DFT results

α-SnSe (Pnma) / perturbation theory (r²SCAN) / ε∞ (AMSET input) 15.0
dizinc stannate (P4₁22), temperature: 600, bands: hse06, carriers: holes, doping: 19 / perturbation theory (r²SCAN) / ε∞ (AMSET input) 4.1